| Compound | Space group | Functional | Remark | Total spin moment [μB/formula unit] |
|---|---|---|---|---|
| B4O3N2 | Imm2 | DFT-r2SCAN | - | 0.00 |
| BaNiZnCl6 | P312 | TASK | another spin order may be lower | 2.00 |
| Ni2Sn5 | I4/m | DFT-r2SCAN | - | 0.00 |
| orthorhombic YMgO | Cmce, No. 64 | DFT-r2SCAN | - | 0.00 |
| tetragonal Hf<sub>2</sub>GeAs<sub>3</sub> | P-4m2, No. 115 | DFT-r2SCAN | - | 0.00 |
| orthorhombic LiTiNS | Pmmn, No. 59 | r2SCAN+rVV10 | - | 0.00 |
| tetragonal TiNbO<sub>4</sub> | I-4m2, No. 119 | DFT-PBEsol | - | 0.60 |
| Na2WTcO6 | P-1 | DFT-r2SCAN | - | 0.00 |
| cubic Ag<sub>7</sub>O<sub>8</sub> | Fm-3m, No. 225 | DFT-r2SCAN | - | 0.00 |
| tetragonal PbSn<sub>2</sub>Po<sub>3</sub> | I4/mmm, No. 139 | r2SCAN+rVV10 | - | 0.00 |
| tetragonal Sr<sub>2</sub>PtO<sub>4</sub> | I4<sub>1</sub>/acd, No. 142 | DFT-r2SCAN | - | 0.00 |
| monoclinic BaP<sub>2</sub>O<sub>6</sub> | C2, No. 5 | DFT-r2SCAN | - | 0.00 |
| ZrRhCo4 | F-43m | DFT (LDA) | - | 5.92 |
| hexagonal LuIr<sub>2</sub>B | P6<sub>2</sub>22, No. 180 | DFT-PBE | - | 0.00 |
| SrIrRhO6 | P-31c | optB88-vdW | other calculations of this phase find no net moment | 1.85 |
| MoPt2-type VNi<sub>2</sub> | - | DFT-PBE | - | 0.00 |
| FeTaSe3 | P21/m | rVV10 | not the ground state | 1.51 |
| AgMnF5 | Immm, No. 71 | PBE+U | another spin order may be lower | 3.00 |
| monoclinic Mn<sub>2</sub>F<sub>3</sub>I | Cm, No. 8 | rVV10 | not the ground state | 10.00 |
| Ni6Pb3As5 | P-3m1 | DFT-r2SCAN | - | 0.00 |
| monoclinic ZnBeSi<sub>2</sub>N<sub>4</sub> | Pc, No. 7 | r2SCAN+rVV10 | - | 0.00 |
| cubic LaN | Fm-3m, No. 225 | r2SCAN+rVV10 | - | 0.00 |
| monoclinic AlMo(PO<sub>4</sub>)<sub>3</sub> | P2<sub>1</sub>/c, No. 14 | DFT-r2SCAN | - | 0.00 |
| Li4CaZnFe4O10 | Cm | DFT-r2SCAN | - | 0.00 |